First-principles data

- Ag₂ZnBr₄ [I4̄, #82]: TM (remark: doubtful: it relaxed to a cell whose proportions differ from the given one's by over 8%) unit cell volume (14 atoms) 388.4 Å³, volume per atom 27.74 Å³
- InAl3N4 [Cm]: hybrid DFT (HSE06) cell volume V 185.0 Å³, number of formula units Z 2, volume per atom 11.56 Å³
- L10 CoNi: DFT-PBEsol volume of the unit cell (Z = 1) 20.79 Å³, volume per atom 10.40 Å³
- NbP [P6̄m2, #187]: PET-MAD-S 1.6 (machine-learned potential) cell volume V 31.94 Å³, number of formula units Z 1